DFT results

formula; space group; method; volume of the unit cell (Z = 4) [Å³]
Y4Al2O9; P2_1/c, monoclinic; r2SCAN; 814.8